Computed values

Compound	Space group	Method	Result
tin monoxide	Pmn2_1, no. 31	r2SCAN+rVV10	E_exf 22.4 meV/Å^2; exfoliation energy without dispersion correction 7.9 meV/Å^2
BAsO3	P2_1/c, no. 14	r2SCAN+rVV10	E_exf 20.3 meV/Å^2; exfoliation energy 41 meV/atom; depth of the monolayer valence band maximum below the vacuum level 7.01 eV; electron affinity of the monolayer 1.88 eV; layer thickness between outermost atomic planes 3.73 Å
Y2CBr2	R-3m, no. 166	r2SCAN+rVV10	E_exf 15.0 meV/Å^2; exfoliation energy 37 meV/atom; depth of the monolayer valence band maximum below the vacuum level 5.88 eV; electron affinity of the monolayer 4.70 eV
germanium selenide	Cmcm, no. 63	rev-vdW-DF2	E_exf 27.8 meV/Å^2
Li2ZrI6	R-3	r2SCAN+rVV10	E_exf 12.8 meV/Å^2; exfoliation energy 64 meV/atom; depth of the monolayer valence band maximum below the vacuum level 6.58 eV
Pb2MgI6	C2/m, no. 12	r2SCAN+rVV10	E_exf 10.8 meV/Å^2; exfoliation energy 62 meV/atom; exfoliation energy relative to a lower-energy bulk stacking 11.3 meV/Å^2
CoTaTe3	P2_1/m, no. 11	r2SCAN+rVV10	E_exf 21.3 meV/Å^2; exfoliation energy 80 meV/atom; single-layer electronic density of states at the Fermi energy 0.30 per eV per atom; work function of the layer 4.80 eV; net magnetisation M of the isolated layer 1.66 μB per formula unit
Mn3O2(TeO3)2	C2/m	r2SCAN+U+rVV10	E_exf 36.4 meV/Å^2; exfoliation energy without dispersion correction 19.2 meV/Å^2